## LiScTe2 [R-3m]
PET-OMat-S (machine-learned potential) results
unit cell volume (hexagonal axes, Z = 3): 314.1 Å³

## MoAs2 [No. 12]
PET-MAD-S 1.6 (machine-learned potential) results
unit cell volume: 206.2 Å³
number of atoms in the cell: 12

## Cs2Mo3O10 [No. 15]
r2SCAN+U results
unit cell volume (Z = 4): 1173 Å³

## YbOCl [No. 166]
rVV10 results
cell volume V (hexagonal axes): 337.4 Å³
number of atoms in the cell: 18

## CsCl-type FeAl
HSE06 results
volume of the unit cell (2 atoms): 26.96 Å³
volume per atom: 13.48 Å³

## WMoO6 [No. 103]
PET-OMAD-S (machine-learned potential) results
cell volume: 217.6 Å³
number of formula units Z: 2

## WMoNiAl [No. 216]
r2SCAN results
unit cell volume (16 atoms): 226.6 Å³

## Sc4Sb3S [No. 65]
LDA results
volume of the unit cell (16 atoms): 350.3 Å³

## MnGe [P6/mmm]
PBEsol results
volume of the unit cell (6 atoms): 86.89 Å³

## SnSi3 [No. 8]
r2SCAN results
cell volume: 610.7 Å³
number of formula units Z: 6

## clinopyroxene CaMnSi2O6
r2SCAN+U+rVV10 results
conventional cell volume (Z = 4): 457.6 Å³

## CdZn5Se6 [No. 160]
vdW-DF2 results
volume of the unit cell (hexagonal axes, Z = 3): 960.8 Å³

## MgHg2Zn3O6 [No. 156]
PBEsol results
unit-cell volume: 160.2 Å³
number of formula units Z: 1

## BaCdO2 [No. 62]
r2SCAN+D4 results
cell volume: 268.3 Å³
number of atoms in the cell: 16

## Fr2KBiH2F4 [No. 139]
HSE06 results
unit cell volume (Z = 2): 461.6 Å³

## Sr2Ag3In6 [No. 189]
PBEsol results
unit cell volume: 281.6 Å³
number of atoms in the cell: 11

## YAu [No. 63]
HSE06 results
cell volume V: 191.7 Å³
number of atoms in the cell: 8
volume per atom: 23.96 Å³

## W2SSe3 [No. 156]
PET-OMat-S+D3(BJ) (machine-learned potential) results
unit cell volume: 116.2 Å³
number of atoms in the cell: 6

## SrCuGe3 [No. 107]
PET-OMat-S (machine-learned potential) results
conventional cell volume (10 atoms): 206.2 Å³

## Cs2Co3HfF12 [R-3m]
PBE+U results
cell volume (hexagonal axes): 954.7 Å³
number of atoms in the cell: 54
volume per atom: 17.68 Å³

## Sc2ZnSnN4 [Pm]
MACE-MPA-0+D3(BJ) (machine-learned potential) results
volume of the unit cell: 110.1 Å³
number of formula units Z: 1

## half-Heusler LiZnP
LAK results
unit cell volume: 191.6 Å³
number of formula units Z: 4

## Lu2Si2O7 [No. 227]
r2SCAN results
cell volume (88 atoms): 865.0 Å³

## Ag2MoBr6 [No. 148]
rVV10 results
cell volume V (hexagonal axes, 27 atoms): 743.9 Å³